Task: estimate the rMS-RPBEl result for Bi3 Fe2 O9 Sc1 (C2/m) (remark: another spin order may be lower).
Answer: net magnetisation 3.46 μB per formula unit

Q: What does r²SCAN give for Li4V3Co3O12 (F222) (remark: another spin order may be lower)?
A: The total magnetization per formula unit is 10.01 μB.

Task: estimate the r2SCAN+rVV10 result for Ca3 Se4 Sr1 (R-3m).
Answer: total spin moment 0.00 μB/formula unit

Task: estimate the GGA-PBEsol result for Fe2 N3 Pt3 Ti6 V1 (C2/m) (remark: doubtful: it relaxed to a cell whose proportions differ from the given one's by over 8%; another spin order may be lower).
Answer: total spin moment per formula unit 1.12 μB

Task: estimate the r²SCAN result for Hf2Co2SbAs (I-42d).
Answer: total spin moment per formula unit 0.00 μB

Q: What does r²SCAN give for F10 Rb4 Ti1 V1 (C2/m) (remark: another spin order may be lower)?
A: The total spin moment is 3.00 μB per formula unit.

Q: What does GGA-PBEsol give for Pd2In3 (P-3m1)?
A: The total magnetic moment is 0.00 μB per formula unit.

Q: What does PBE0 give for zirconium(III) chloride (P63/mcm) (remark: in its own antiferromagnetic order)?
A: The magnetic moment is 0.00 μB/formula unit.

Task: estimate the r2SCAN+rVV10 result for O10 Sn2 Ti3 (P-421m).
Answer: net moment 0.00 μB/formula unit

Q: What does r²SCAN give for CsIClF (P4mm)?
A: The magnetic moment is 0.00 μB per formula unit.

Q: What does GGA-PBEsol give for XA-type Mn2FeAl (remark: doubtful; another spin order may be lower)?
A: The total magnetization per formula unit is 1.02 μB.

Task: estimate the DFT-LDA result for B2 Pu1 Rh3 (P6/mmm) (remark: other calculations of this phase find no net moment).
Answer: total magnetic moment 5.26 μB/formula unit

Task: estimate the r2SCAN+rVV10 result for Y2Te2S (Immm).
Answer: magnetic moment per formula unit 0.00 μB

Task: estimate the GGA-PBE result for zinc orthosilicate phase II.
Answer: net moment per formula unit 0.00 μB

Q: What does r2SCAN+rVV10 give for In3AsSe2S (R3m)?
A: The magnetic moment is 0.00 μB/formula unit.

Task: estimate the r2SCAN+U result for C2 Co1 Li6 O14 P2 V1 (Pm).
Answer: net magnetic moment 0.00 μB/formula unit

Task: estimate the r²SCAN result for Li3MgGeP3 (C2221).
Answer: net magnetic moment 0.00 μB per formula unit

Q: What does r²SCAN give for BeSc3C2F3 (P63mc)?
A: The total spin moment is 0.00 μB per formula unit.

Task: estimate the r²SCAN result for potassium tetrafluoroaurate(III) (Cc).
Answer: magnetic moment per formula unit 0.00 μB

Q: What does r2SCAN+rVV10 give for Bi1 Cs2 Sb1 (P212121)?
A: The magnetic moment is 0.00 μB/formula unit.

Task: estimate the r²SCAN result for NiCo2PdTe6 (R3).
Answer: net magnetisation 1.68 μB per formula unit

Task: estimate the r2SCAN+rVV10 result for F3 O1 Sb1 (P-1).
Answer: net moment 0.00 μB/formula unit

Task: estimate the r²SCAN result for CsInO2 (P63/mmc).
Answer: net magnetisation 0.00 μB per formula unit

Q: What does GGA-PBEsol give for Cs1 Mn1 Sb1 (P4/nmm)?
A: The net moment per formula unit is 0.00 μB.